DFT results

compound & symmetry & functional & result \\
\hline
O$_{12}$Ti$_3$W$_2$ & #60 & DFT (r2SCAN) & titanium 3d occupation number per atom 2.0; occupied Ti 3d band center relative to the valence band maximum -2.72 eV; tungsten 5d occupation number per atom 2.9; occupied W 5d band center relative to the valence band maximum -4.22 eV; oxygen 2p occupation number per atom 4.8; occupied O 2p band center relative to the valence band maximum -2.21 eV \\
Sc4NiGa & P21/m & DFT (r2SCAN) & gallium 4p occupation number per atom 2.9; occupied Ga 4p band center relative to the Fermi level -1.86 eV \\
NbPt$_9$Y$_2$ & #123 & DFT (r2SCAN) & yttrium 4d occupation number per atom 2.2; occupied Y 4d band center relative to the Fermi level -3.51 eV; niobium 4d occupation number per atom 4.0; occupied Nb 4d band center relative to the Fermi level -3.93 eV; platinum 5d occupation number per atom 9.0; occupied Pt 5d band center relative to the Fermi level -3.39 eV \\
Co3InGe2 & P6/mmm & DFT (r2SCAN) & cobalt 3d occupation number per atom 7.9; occupied Co 3d band center relative to the Fermi level -2.08 eV; indium 5s occupation number per atom 1.3; occupied In 5s band center relative to the Fermi level -5.87 eV; indium 5p occupation number per atom 2.0; occupied In 5p band center relative to the Fermi level -3.46 eV \\